We ran r2SCAN+rVV10 on ZnCN2 (zinc cyanamide) in I-4m2 and found that its net moment is 0.00 μB/formula unit.
When VLi6O5Cl in F-43m is calculated with DFT-r2SCAN, the net moment is 0.00 μB/formula unit.
We ran DFT-PBEsol on intermetallic Ti3VCo4 in P4/mmm and found that its net moment is 4.1 μB/formula unit.
We ran r2SCAN+rVV10 on Li14P2O3N6 in P-3 and found that its net moment is 0.00 μB/formula unit.